DFT results

## BiNi3 (Fmmm)
PBEsol+DMFT results
Sommerfeld coefficient γ: 12.692 mJ/(mol K²)

## Cr6CoRh (Pm-3), 1 + 1 superlattice
PBEsol+DMFT results
Sommerfeld coefficient γ: 50.048 mJ/(mol K²)